compound	space group	system	theory	electron work function [eV]
RhNb4Ta3	P4/mmm, no. 123	(110) surface plane, film 6.9 angstroms in thickness	HISS	4.62